Computed values

- Mg3NiSb (space group P2_1/m, no. 11): r²SCAN+rVV10 theoretical density 4.13 g/cm3, E_compound − E_competing phases 99 meV per atom, cohesive energy of the solid 2.83 eV/atom, N(E_F) 0.37 per eV per atom
- BaGeSi (space group Pmn2_1, no. 31): r²SCAN theoretical density 4.38 g/cm3, E_compound − E_competing phases 1 meV per atom, cohesive energy of the solid 4.07 eV/atom
- CoSbF6 (space group P-3, no. 147): r²SCAN+U+rVV10 theoretical density 4.51 g/cm3
- PbCaF4 (space group I4_1/amd, no. 141): HSE theoretical density 5.747 g/cm3, average nearest-neighbor distance ⟨d_NN⟩ 2.434 Å, cell parameter a 5.741 Å, unit-cell edge length c 11.33 Å, average nearest-neighbor distance at the 8-coordinate Pb site 2.542 Å
- Au5VO4 (space group P-1, no. 2): r²SCAN+U theoretical density 10.93 g/cm3, E_compound − E_competing phases 113 meV per atom, N(E_F) 0.15 per eV per atom
- ZnTi4N3 (space group Cmcm, no. 63): r²SCAN theoretical density 5.62 g/cm3, E_compound − E_competing phases 12 meV per atom, cohesive energy of the solid 5.88 eV/atom, N(E_F) 0.38 per eV per atom
- Hf3Si2C (space group Cmmm, no. 65): r²SCAN theoretical density 10.66 g/cm3, cohesive energy of the solid 6.78 eV/atom, N(E_F) 0.193 per eV per atom
- non-crystalline Al-Ti-Hf-O (cation ratio Al:Ti:Hf = 59:29:12): r²SCAN+rVV10 (remark: a learned potential made the glass) mass per unit volume 4.36 g/cm3